DFT results

When lead manganese iron fluoride (Pb$_{8}$MnFe$_{2}$F$_{24}$) (space group P2$_{1}$/c, No. 14) is calculated with r2SCAN+U, the ΔE to next VB (same spin) is 0.00 eV and the absolute VBM↑–VBM↓ separation is 1.65 eV. We ran r²SCAN on Ra2SrIrO6 (space group Fm-3m) and found that its ΔE to next VB (same spin) is 0.00 eV. When FeAl2Br8 (space group C2/m) is calculated with r2SCAN+U+rVV10, the ΔE to next VB (same spin) is 0.01 eV. We ran r²SCAN on potassium beryllium manganese sulfide (KBeMnS$_{3}$) (space group Cmcm, No. 63) and found that its ΔE to next VB (same spin) is 0.00 eV. When Ru(TeO$_{3}$)$_{2}$ (space group P2$_{1}$/c, No. 14) is calculated with r²SCAN, the ΔE to next VB (same spin) is 0.00 eV. When cesium yttrium iron chloride (CsYFe$_{2}$Cl$_{8}$) (space group P-1, No. 2) is calculated with r2SCAN+U+rVV10, the ΔE to next VB (same spin) is 0.86 eV. We ran r2SCAN+U+rVV10 on cesium yttrium chromium chloride (CsYCrCl$_{6}$) (space group C2, No. 5) and found that its ΔE to next VB (same spin) is 0.92 eV and its absolute VBM↑–VBM↓ separation is 2.44 eV. We ran r²SCAN on Ca3ZnPu2N6 (space group C2/m) and found that its ΔE to next VB (same spin) is 0.03 eV. We ran r²SCAN on Cu$_{4}$MnSi$_{2}$S$_{7}$ (space group C2, No. 5) and found that its ΔE to next VB (same spin) is 0.01 eV. When Fr$_{2}$MoOCl$_{5}$ (space group I4mm, No. 107) is calculated with r2SCAN+U+rVV10, the ΔE to next VB (same spin) is 0.24 eV. We ran r²SCAN on barium zinc rhodium oxide (Ba$_{2}$ZnRhO$_{6}$) (space group Fm-3m, No. 225) and found that its ΔE to next VB (same spin) is 0.09 eV. We ran r2SCAN+U on Na$_{2}$Ni(CO$_{3}$)$_{2}$ (space group R-3, No. 148) and found that its ΔE to next VB (same spin) is 0.05 eV. When bismuth magnesium iridium oxide (BiMgIrO$_{6}$) (space group P-31c, No. 163) is calculated with r²SCAN, the ΔE to next VB (same spin) is 0.05 eV. We ran r2SCAN+U on CoBPO$_{4}$(OH)$_{2}$ (space group P3$_{1}$21, No. 152) and found that its ΔE to next VB (same spin) is 0.00 eV and its absolute VBM↑–VBM↓ separation is 0.19 eV. When Ru$_{2}$O$_{3}$F$_{3}$ (space group R-3, No. 148) is calculated with r²SCAN, the ΔE to next VB (same spin) is 0.08 eV. We ran r2SCAN+rVV10 on Tl3Y3NpS8 (space group R-3m) and found that its ΔE to next VB (same spin) is 0.22 eV. When cesium iron selenide (CsFe$_{2}$Se$_{3}$) (space group Cmcm, No. 63) is calculated with r2SCAN+rVV10, the ΔE to next VB (same spin) is 0.00 eV. We ran r2SCAN+U on CoTaNbO6 (space group P42nm) and found that its ΔE to next VB (same spin) is 0.00 eV. When Cs$_{2}$Fe$_{2}$O(PO$_{4}$)$_{2}$ (space group P-1, No. 2) is calculated with r2SCAN+U, the ΔE to next VB (same spin) is 0.01 eV. We ran r2SCAN+rVV10 on Y2In3UTe6 (space group C2/m) and found that its ΔE to next VB (same spin) is 0.36 eV. We ran r2SCAN+U on Sr3LaFe2Ta2O12 (space group P1) and found that its ΔE to next VB (same spin) is 1.16 eV. We ran r2SCAN+U on thallium manganese vanadium fluoride (Tl$_{3}$Mn$_{2}$VF$_{9}$) (space group P-3m1, No. 164) and found that its ΔE to next VB (same spin) is 0.00 eV and its absolute VBM↑–VBM↓ separation is 2.15 eV. When NiFe$_{2}$(PO$_{4}$)$_{2}$ (space group P2$_{1}$/c, No. 14) is calculated with r2SCAN+U, the ΔE to next VB (same spin) is 0.00 eV and the absolute VBM↑–VBM↓ separation is 0.02 eV. When K3Fe2O4 (space group Fdd2) is calculated with r2SCAN+U, the ΔE to next VB (same spin) is 0.00 eV and the absolute VBM↑–VBM↓ separation is 1.28 eV. When Li2CoW2O8 (space group P-1) is calculated with r2SCAN+U, the ΔE to next VB (same spin) is 0.08 eV. We ran r2SCAN+rVV10 on thallium manganese hafnium selenide (Tl$_{2}$MnHf$_{2}$Se$_{6}$) (space group C2/m, No. 12) and found that its ΔE to next VB (same spin) is 0.13 eV. When Sm$_{3}$Ti$_{3}$O$_{8}$Se$_{2}$ (space group P2$_{1}$/m, No. 11) is calculated with r2SCAN+U, the ΔE to next VB (same spin) is 0.81 eV. We ran r2SCAN+U on LiFe(AsO4)(CO3) (space group P1) and found that its ΔE to next VB (same spin) is 0.11 eV. When rubidium lithium gadolinium sulfide (Rb$_{2}$Li$_{4}$Gd$_{4}$S$_{9}$) (space group C2/m, No. 12) is calculated with r²SCAN, the ΔE to next VB (same spin) is 0.01 eV. We ran r2SCAN+rVV10 on neptunium iodide (NpI$_{4}$) (space group C2/c, No. 15) and found that its ΔE to next VB (same spin) is 0.06 eV. We ran r2SCAN+rVV10 on potassium neptunium tin bromide (KNpSnBr$_{6}$) (space group P-31c, No. 163) and found that its ΔE to next VB (same spin) is 0.00 eV and its absolute VBM↑–VBM↓ separation is 1.13 eV. We ran r²SCAN on lanthanum copper fluoride (LaCuF$_{6}$) (space group R-3m, No. 166) and found that its ΔE to next VB (same spin) is 0.00 eV.